First-principles data

Calculations on AgAuO2 in P21/c with DFT-r2SCAN yield an electronic permittivity by r2SCAN of 7.60.